{"compound": "junction between GaSb and In0.625Al0.125Ga0.25As, coherently strained to (001)-oriented GaSb", "method": "HSE06 + spin-orbit coupling", "conduction-band offset (In0.625Al0.125Ga0.25As minus GaSb) [eV]": -0.715, "valence-band offset (GaSb minus In0.625Al0.125Ga0.25As) [eV]": 0.492, "theoretical band gap E_g of GaSb [eV]": 0.589, "theoretical band gap E_g of In0.625Al0.125Ga0.25As [eV]": 0.366}
{"compound": "rhombohedral LaHF2", "space_group": "R3m", "method": "r2SCAN+D3(BJ)", "lowest optical phonon frequency at Γ (imaginary shown as negative) [cm^-1]": 186.3}